Compound; Symmetry; System; Functional; Remark; Result
Na₄BaBi₂; R-3m; -; r²SCAN; doubtful; static dielectric constant 20.0
Ti₅AlSb₃; P6₃/mcm; Mössbauer signal from 121Sb nuclei; r²SCAN; -; "isomer shift against InSb (Sb) 1.91 mm/s; quadrupole coupling (Sb) 3.56 mm/s; field gradient Vzz (Sb) -8.11 ×10²¹ V/m²; field gradient's asymmetry (Sb) 0.31"
CaHg₂; P6/mmm; -; r²SCAN; -; "shear modulus 20.3 GPa; Young's modulus 53.1 GPa; Poisson ratio 0.31; density 9.69 g/cm³; hydrostatic bulk modulus 41.2 GPa; universal anisotropy index 0.99"
Fr4MnCl6; R-3c; (11-20) surface, no spin; r2SCAN+U+rVV10; -; surface energy 0.22 J/m²